First-principles data

triclinic AuB16O48Rh15 in No. 2 by B3LYP -> unit cell volume (80 atoms) 744.8 Å³
orthorhombic C2FeV2 in No. 36 by GGA-PBEsol -> unit cell volume 183.6 Å³, number of formula units Z 4, volume per atom 9.179 Å³
tetragonal AgAl2YZn in No. 107 by HSE -> unit cell volume (Z = 2) 193.1 Å³
Mg2SSe in P-4m2 by GGA-PBEsol -> unit cell volume (4 atoms) 97.11 Å³
La2Cu3Ge in Pmm2 by PET-MAD-S 1.6 (machine-learned potential) -> unit cell volume 128.9 Å³, number of formula units Z 1
Sr2CaSnSe4 in Cm by r²SCAN -> unit cell volume (32 atoms) 937.0 Å³, volume per atom 29.28 Å³
tetragonal Cr2RuV3 in No. 123 by r²SCAN -> unit cell volume (Z = 1) 75.17 Å³
B4 magnesium sulfide by GGA-PBEsol -> unit cell volume 90.04 Å³, number of atoms in the cell 4
monoclinic B2O5SrZn in No. 5 by SevenNet-0+D3(BJ) (machine-learned potential) -> unit cell volume 214.3 Å³, number of formula units Z 2
orthorhombic CaMg2S3 in No. 71 by PET-OMAD-S (machine-learned potential) -> unit cell volume (Z = 2) 228.9 Å³
K2PtF6 in Fm-3m by GGA-PBEsol -> unit cell volume (36 atoms) 567.1 Å³
trigonal C5Si4Ta in No. 156 by GFN1-xTB (tight binding) -> unit cell volume (Z = 1) 117.9 Å³, volume per atom 11.79 Å³